First-principles data

YVPt2Sn2 (Pmn21) / r2SCAN / bulk modulus K 125 GPa
Sc$_3$Hf$_2$Sb$_3$ (No. 193) / r2SCAN / bulk modulus K 96 GPa
IrZnIn (No. 74) / r2SCAN / bulk modulus K 134 GPa
Cr$_4$O$_3$F$_9$ (No. 1) / r2SCAN+U / bulk modulus K 51 GPa